Formula, Space group, Functional, Result
Cs2SrPbCl6, "P4/mmm, No. 123", PET-OMAD-S (machine-learned potential), unit cell volume 354.5 Å³; number of atoms in the cell 10
CsAuCdSe2, "Cmme, No. 67", GGA-PBEsol, cell volume 597.2 Å³; number of formula units Z 4
NbP, "P-6m2, No. 187", PW91, unit cell volume (2 atoms) 32.34 Å³
SnMgO2, P4mm, PBE+D3(BJ), cell volume (4 atoms) 68.37 Å³; volume per atom 17.09 Å³